crystal; space group; case; functional; result
W5Si3-type Cr5Si3; -; -; DFT-r2SCAN; "largest spin moment within a sphere 2.34 μB; mean spin splitting in the top 1 eV of filled states 0.033 eV; mean spin splitting in the bottom 1 eV of empty states 0.050 eV; largest spin polarisation of a current 16 %"
Rh6IrPt; P4/mmm; -; DFT-r2SCAN; "unscreened plasma energy of free electrons 7.88 eV; least unscreened plasma energy over polarisations 7.19 eV; lowest plasmon 8.96 eV; plasmonic quality −ε1/ε2 at 633 nm 1.1; sunlight absorbed by an opaque piece 17 %; daylight through a 10 nm film 10 %"
Cs2CeIn2As4; C2/m; -; r2SCAN+rVV10; "nearest neighbours (In–As) 2.60 Å; nearest neighbours (Ce–As) 2.93 Å; nearest neighbours (Cs–As) 3.73 Å"
Ta3Mo5; I4mm; -; PET-OMAD-S (machine-learned potential); bulk modulus 228 GPa
MnPd8In2; C2/m; -; DFT-r2SCAN; "nearest neighbours (Mn–Pd) 2.68 Å; nearest neighbours (Pd–In) 2.68 Å; nearest neighbours (Pd–Pd) 2.72 Å"
FePdPtTiO6; Cccm; -; r2SCAN+U; "density 7.46 g/cm³; energy above competing phases 113 meV/atom"
σ-Ni2P2O7; -; -; r2SCAN+U; Curie Weiss temperature -11 K
HfZr2B6; P6/mmm; -; DFT-r2SCAN; "permittivity at 633 nm (ε1) 3.0; permittivity at 633 nm (ε2) 22"
Ca3In2As4; Pnnm; Li incorporated on the Ca sublattice, Wyckoff position 2a (0, 0, 0); DD-RSH-CAM; "transition level above valence band (0/-1) 0.01 eV; transition level below conduction band (0/-1) 0.94 eV"
TiSn2S3Se3; R3; [11-20] axis strained uniaxially by +1%; rev-vdW-DF2; volume 24 Å³ per atom
YbPtGa; Pnma; -; DFT-r2SCAN; "electrons per atom (filled shells, Ga 4s) 1.1; band centre from the Fermi level (filled shells, Ga 4s) -6.78 eV; electrons per atom (filled shells, Ga 4p) 2.1; band centre from the Fermi level (filled shells, Ga 4p) -3.13 eV"
CaV2O(PO4)2; Pnma; -; r2SCAN+U; "free path beyond which half of the heat is carried at 300 K by the Boltzmann equation in r2SCAN+U 5.9 nm; share of the heat-carrying phonons' scattering that is by four-phonon collisions at 300 K by the Boltzmann equation in r2SCAN+U 23.0 %"